First-principles data

compound; theory; remark; calculated E_Tauc [eV]; real part of the refractive index at 633 nm
(HfO2)0.39(SiO2)0.38(ZrO2)0.23 glass; r²SCAN with HSE06's shift; a learned potential made the glass; 5.689; 1.864
(HfO2)0.795(Al2O3)0.12(La2O3)0.084 glass; r²SCAN with HSE06's shift; a learned potential made the glass; 5.691; 2.017